Formula, Symmetry, Theory, Remark, net magnetization [μB per atom]
CaN2Ta, "P4/nmm, #129", r2SCAN, -, 0.0
CaInNaPt2, "Imm2, #44", r2SCAN, -, 0.0
TlSe-type thallium indium ditelluride, -, r2SCAN+rVV10, -, 0.0
BaH4Zn, "P21/m, #11", r2SCAN, -, 0.0
Ba2ZrS4, I4/mmm, HSE06, -, 0.0
Bi2GeWO8, I-4, r2SCAN, -, 0.0
As2Cs3Cu3, "R-3m, #166", PBE, -, 0.0
Fe2IrO6, "P42/mnm, #136", r2SCAN, the magnetic order is undecided, 0.0
CsOCN, Ima2, r2SCAN, -, 0.0
tetragonal scheelite BiVO4, I41/a, r2SCAN+rVV10, -, 0.0
Be2NiPd, "Fm-3m, #225", r2SCAN, -, 0.0
natisite-type lithium titanium silicate, -, PBE, -, 0.0